{"compound": "intermetallic NdCd", "space_group": "Pm-3m", "method": "GGA-PBEsol", "magnetic moment [μB per formula unit]": 3.84}
{"compound": "Rb3CeSc2Se6", "space_group": "C2/m", "method": "r²SCAN+rVV10", "total magnetic moment per formula unit [μ_B]": 1.00}
{"compound": "magnesium cobalt silicide (Mg2Co3Si)", "space_group": "R-3m", "method": "r²SCAN", "remark": "the magnetic order is undecided", "total spin moment [μB per formula unit]": 0.00}
{"compound": "TmSeO3Cl", "space_group": "Pnma", "method": "r²SCAN+rVV10", "remark": "4f moments left out", "total magnetic moment [μB/formula unit]": 0.00}
{"compound": "Ti3HfC3N", "space_group": "Pm", "method": "r²SCAN", "net magnetic moment [μB per formula unit]": 0.00}
{"compound": "potassium lanthanum molybdenum oxide (KLaMo2O8)", "space_group": "C2/c", "method": "HSE06", "total magnetic moment per formula unit [μB]": 0.00}
{"compound": "PtPdFe2", "space_group": "C2/m", "method": "GGA-PBEsol", "remark": "another spin order may be lower", "total magnetic moment [μB per formula unit]": 6.31}
{"compound": "lanthanum zirconium oxide (La2ZrO5)", "space_group": "Pnma", "method": "r²SCAN", "magnetic moment per formula unit [μB]": 0.00}